Calculations on the Ti-Tc compound Ti₄Tc in Pmmn with r²SCAN yield a cell volume V (20 atoms) of 327.0 Å³.

With rev-vdW-DF2, we obtain for CaZr₂O₂N₂ in R3̄m a unit cell volume (hexagonal axes, 21 atoms) of 306.2 Å³.

Calculations on the La-Rh-Sn compound LaRh₄Sn₁₂ in Im3̄ with LDA yield a unit cell volume (34 atoms) of 790.2 Å³.

With r²SCAN+U, we obtain for the copper cobalt oxide Cu₃Co₃O₈ in R3̄m a unit cell volume (hexagonal axes, 42 atoms) of 415.0 Å³.

With GGA-PBEsol, we obtain for the palladium selenide PdSe₂ in C2/m a unit-cell volume of 115.2 Å³ and a number of atoms in the cell of 6.

Calculations on the Ti-Cu-Al compound TiCuAl₂ in P4mm with OFR2 yield a unit-cell volume of 58.20 Å³, a number of formula units Z of 1 and a volume per atom of 14.55 Å³.

With GGA-PBE, we obtain for Li2TaSbO6 in R-3 a cell volume V (hexagonal axes) of 324.2 Å³ and a number of formula units Z of 3.

Calculations on CdMnSSe in R3m with GGA-PBEsol yield a unit cell volume (hexagonal axes, 12 atoms) of 231.2 Å³ and a volume per atom of 19.27 Å³.

With r²SCAN, we obtain for the silver iridium fluoride Ag₆IrF₁₂ in R3̄ a cell volume (hexagonal axes) of 849.9 Å³ and a number of atoms in the cell of 57.

With GGA-PBEsol, we obtain for YBiV2O8 in I-4m2 a unit-cell volume (24 atoms) of 328.9 Å³.

With MACE-MPA-0 (machine-learned potential), we obtain for the lead ruthenium oxide PbRu₂O₆ in P3̄1m a unit cell volume of 128.4 Å³, a number of formula units Z of 1 and a volume per atom of 14.27 Å³.

With r²SCAN, we obtain for Lu4Zr3O12 in P-1 a volume of the conventional unit cell of 243.6 Å³, a number of formula units Z of 1 and a volume per atom of 12.82 Å³.

Calculations on the zirconium tin platinum sulfide Zr₂Sn₂PtS₁₀ in P3̄m1 with rVV10 yield a cell volume (Z = 1) of 337.1 Å³ and a volume per atom of 22.48 Å³.

Calculations on Hf₂ZrC₂N in C2/m with PET-OMat-S (machine-learned potential) yield a conventional cell volume (24 atoms) of 298.1 Å³ and a volume per atom of 12.42 Å³.

With PET-OMat-S (machine-learned potential), we obtain for the Pt-Ni-Al compound PtNiAl₂ in Pm3̄m a cell volume V of 214.3 Å³, a number of atoms in the cell of 16 and a volume per atom of 13.40 Å³.

With r²SCAN, we obtain for Ca₂VO₃Cl in P4/nmm a volume of the unit cell of 200.8 Å³ and a number of atoms in the cell of 14.

Calculations on NaBiSeTe in R3m with r²SCAN+D3(BJ) yield a unit cell volume (hexagonal axes) of 348.5 Å³ and a number of atoms in the cell of 12.

With r²SCAN, we obtain for the Li-Ni-Al compound LiNi₄Al₃ in P4/mmm a cell volume V (Z = 1) of 92.08 Å³.

Calculations on Lu₂O₂S in P3̄m1 with r²SCAN+D4 yield a unit cell volume (Z = 1) of 76.25 Å³.

Calculations on the sodium lithium telluride NaLiTe in P4/nmm with MACE-MPA-0+D3(BJ) (machine-learned potential) yield a volume of the conventional unit cell (6 atoms) of 140.5 Å³ and a volume per atom of 23.41 Å³.

Calculations on C10H6AgNO2 in P-1 with r²SCAN+rVV10 yield a volume of the conventional unit cell (Z = 4) of 800.0 Å³.

Calculations on KFeSe2 in C2/c with GGA-PBEsol yield a conventional cell volume (16 atoms) of 409.9 Å³.

With GFN1-xTB (tight binding), we obtain for zinc blende Si₀.₅Ge₀.₅ a conventional cell volume (8 atoms) of 185.2 Å³.

Calculations on the Ca-Au-Ga compound Ca₅Au₄Ga in P4/mmm with r²SCAN yield a unit cell volume (10 atoms) of 236.6 Å³.

With HSE, we obtain for rock salt HfN a unit cell volume (Z = 4) of 92.41 Å³.

With PET-MAD-S 1.6 (machine-learned potential), we obtain for zinc-blende HfC in F-43m a unit cell volume of 126.8 Å³ and a number of atoms in the cell of 8.

Calculations on Sn2Pb3Si3 in P3m1 with RPBE yield a volume of the unit cell of 270.2 Å³, a number of atoms in the cell of 8 and a volume per atom of 33.78 Å³.

Calculations on the barium yttrium manganese sulfide BaY₂MnS₅ in I4/mcm with r²SCAN yield a unit cell volume (Z = 4) of 813.6 Å³.

Calculations on the Mg-Ir-Rh-Al compound MgIrRhAl in F4̄3m with r²SCAN yield a volume of the conventional unit cell of 221.5 Å³, a number of atoms in the cell of 16 and a volume per atom of 13.84 Å³.

With GGA-PBEsol, we obtain for ordered Zr₀.₇₅Ti₀.₂₅AgIn in P4̄3m a unit cell volume (12 atoms) of 259.3 Å³.

With r²SCAN, we obtain for the strontium tin fluoride SrSnF₄ in P4/nmm a cell volume (Z = 2) of 190.9 Å³ and a volume per atom of 15.91 Å³.

Calculations on KCuOsBr6 in P312 with r²SCAN+rVV10 yield a volume of the conventional unit cell (Z = 1) of 268.1 Å³.